Simulation summary

PBE0 gives a complex of Ca substituting for Hf and S substituting for O in monoclinic HfO2 (P2_1/c) a (+2/0) defect level above the top of the valence band of 2.33 eV and a (0/-2) defect level above the top of the valence band of 3.10 eV.
DFT-HSE06 predicts that Cs2AgAuS2 (P-6m2) (P-6m2 order with 50% unlike pairs) has a calculated electronic band gap of 0.74 eV.
DFT-r2SCAN gives In substituting for Zn (site 1 of 2) in Mg4Zn3O7 (R-3m) (16.7% In doping) (remark: doubtful) a total magnetization of the cell of 0.156 Bohr magnetons and a largest on-site spin moment of 0.045 Bohr magnetons.
DFT-r2SCAN gives the Ba12Cl5F19(11-20) surface (P-62m) (top layer Cl2F, then 2 F, from the bulk band edges) a surface ionisation energy of 7.54 eV.
r2SCAN+rVV10 gives La4RhIrSe2 (P2/m) an elastic tensor component C44 of 33.9 GPa, an elastic tensor component C55 of 33.4 GPa, an elastic tensor component C66 of 34.7 GPa, an elastic tensor component C15 of -12.1 GPa, an elastic tensor component C25 of 11.5 GPa and an elastic tensor component C35 of -0.2 GPa.
r2SCAN+D3(BJ) predicts that HfTe5 (Cmcm) has a distance from Te to its farthest first-shell neighbor of 3.605 Å.
DFT-HSE06 predicts that orthorhombic SnSe (Pnma) has a minimum vertical separation between the two lowest conduction bands near the CBM (HSE06, up to 5 eV) of 0.74 eV.
DFT-HSE06 predicts that MnNb3O8 (Cm) has a size of the largest magnetic moment inside any manganese atomic sphere of 4.08 Bohr magnetons and a size of the largest magnetic moment inside any niobium atomic sphere of 0.33 Bohr magnetons.
DFT-r2SCAN predicts that Sr2Rh3CuSn4 (P-4m2) has a ħω_p (intraband, unscreened) of 4.26 eV, an unscreened plasma energy (minimum over polarisation directions) of 2.72 eV, an energy of the lowest-lying plasmon of 11.85 eV, a −ε′/ε″ (633 nm) of 0.56, a solar absorptance of an opaque sample of 36 % and a daylight transmission at 10 nm thickness of 42 %.
r2SCAN+rVV10 predicts that C14H11EuN2O11 (P-1) has an electron effective mass for density of states calculations of 14 m₀, an effective density of states for electrons at room temperature of 1.3e+21 cm^-3, a splitting between the lowest CB and the next like-spin CB of 0.01 eV, an exchange splitting between the conduction band minima of the two spin channels of 2.21 eV, a mh* of 25 m₀ and a hole density-of-states effective mass of 7.3 m₀.
N12 gives ScTaNi4Ga2 (P-6m2) an average DOS within approximately ±0.2 eV of the Fermi level of 0.675 states/eV per atom.
r2SCAN+rVV10 predicts that Pnma Ir2Si(001) on R-3m Bi2Se3(0001) (remark: this method failed a lab check: work of separation) has a work of separation of 1.01 J/m2.